{"formula": "cubic CrAu3", "sg": "Pm-3m, #221", "case": "constrained to the CrIr3 lattice", "xc": "HSE06", "calculated band gap [eV]": 0.00}
{"formula": "cubic Sc2Hg3Sb4", "sg": "P-43m, #215", "case": "uniaxial strain ε = +2.4% along [110]", "xc": "PBEsol", "volume [Å³ per atom]": 31.1}
{"formula": "tetragonal YPtAu2", "sg": "I-4m2, #119", "case": "neutral point defect Pt_i, supercell size: 36 atoms", "xc": "r2SCAN", "largest shift of a host atom [Å]": 2.201}
{"formula": "Sc10Sn3Te3", "sg": "P-62m", "xc": "r2SCAN", "log moment slope with log volume": 2.09, "hydrostatic bulk modulus [GPa]": 72.9}
{"formula": "hexagonal BaGa(BO3)F2", "sg": "P6_3/m, #176", "case": "point defect Vac_Ga", "xc": "r²SCAN with HSE06 band edges", "transition level above valence band (+3/+2) [eV]": 0.00, "transition level below conduction band (+3/+2) [eV]": 7.21, "transition level above valence band (+2/+1) [eV]": 0.96, "transition level below conduction band (+2/+1) [eV]": 6.25, "transition level above valence band (+1/0) [eV]": 0.97, "transition level below conduction band (+1/0) [eV]": 6.24}
{"formula": "tetragonal AlZr3Ti2", "sg": "P4/mmm, #123", "xc": "HSE06", "lowest optical phonon at the zone centre (negative if imaginary) [cm⁻¹]": 95.83}
{"formula": "monoclinic CmBrCl2", "sg": "Pm, #6", "xc": "r²SCAN+rVV10", "sizes of spin moments (with spin-orbit coupling, Cm) [μB]": 6.60}
{"formula": "trigonal AgScP2Se6", "sg": "P-31c, #163", "xc": "r²SCAN+rVV10 and r²SCAN", "strongest Raman line [cm-1]": 218, "strongest Raman line percent of area": 44, "strongest Raman line efficiency [×10⁻⁹ per cm per sr]": 7400, "total Raman efficiency [×10⁻⁹ per cm per sr]": 17000, "mean electronic permittivity": 7.61}